compound	symmetry	functional	remark	result
Cu1 Mn3 Pt4	P4/mmm, tetragonal	HSE03	not the ground state; doubtful: it relaxed to a cell whose proportions differ from the given one's by over 8%	cell volume 119.1 Å³; number of formula units Z 1
K6 La1 Sb3	C2/m, monoclinic	r²SCAN+rVV10	-	cell volume (40 atoms) 1647 Å³
SrSn2Te3	P-3m1	r²SCAN+rVV10	-	cell volume (6 atoms) 203.2 Å³
Gd1 Ge1 Rh2 Si1	I4mm, tetragonal	r2SCAN	-	cell volume 169.9 Å³; number of atoms in the cell 10